PrCrB4 (Pbam) by DFT (r2SCAN) => energy above hull 0.0 meV/atom, states at Fermi level 0.06 per eV per atom, unenhanced Sommerfeld coefficient 0.78 mJ/(mol K²), density 6.09 g/cm³, net moment without 4f moments 0.00 μB per formula unit
Sc2GaO4 (#12) by PET-MAD, harmonic, on a structure that the potential relaxed and DFT didn't => ratio of the lowest phonon gap's upper edge to its lower (1 if there is no gap) by a learned potential 1, zero-point energy by a learned potential 66.2 meV per atom, vibrational entropy at 298 K by a learned potential 126.7 J/(mol K)
cobalt(II) fluorosulfate (CoS2O6F2) (#147) by r2SCAN+U+rVV10 => isochoric heat capacity (50 K) 40 J/(mol K), isochoric heat capacity (100 K) 86 J/(mol K), isochoric heat capacity (200 K) 143 J/(mol K), isochoric heat capacity (298 K) 178 J/(mol K), isochoric heat capacity (600 K) 234 J/(mol K), isochoric heat capacity (1000 K) 257 J/(mol K)
Sc2IrGa (#123) by DFT (r2SCAN) => energy above hull 22 meV/atom, cohesive energy 5.39 eV/atom, states at Fermi level 0.40 per eV per atom, unenhanced Sommerfeld coefficient 3.80 mJ/(mol K²), density 8.37 g/cm³, formation energy with spin-orbit coupling -0.873 eV/atom
Pd2Ag2Al (#139) by DFT (r2SCAN) => energy above hull 0.0 meV/atom, cohesive energy 4.00 eV/atom, states at Fermi level 0.23 per eV per atom, unenhanced Sommerfeld coefficient 2.75 mJ/(mol K²), density 9.76 g/cm³
Zn2SnSb2 (#108) by r2SCAN+rVV10 => energy above hull 112 meV/atom, cohesive energy 2.44 eV/atom, states at Fermi level 0.22 per eV per atom, unenhanced Sommerfeld coefficient 2.55 mJ/(mol K²), density 6.54 g/cm³, formation energy with spin-orbit coupling 0.046 eV/atom
Na2Mo2O7 (Cmce) by DFT (r2SCAN) => vibrational entropy (50 K) 20 J/(mol K), vibrational entropy (100 K) 69 J/(mol K), vibrational entropy (200 K) 168 J/(mol K), vibrational entropy (298 K) 244 J/(mol K), vibrational entropy (600 K) 407 J/(mol K), vibrational entropy (1000 K) 539 J/(mol K); vs measured: standard entropy = 250.6 J/(mol K) (298 K)
Nb3NiSi3 (#12) by r2SCAN, harmonic => ratio of the lowest phonon gap's upper edge to its lower (1 if there is no gap) by r2SCAN 1.19, zero-point energy by r2SCAN 48.7 meV per atom, vibrational entropy at 298 K by r2SCAN 165.2 J/(mol K)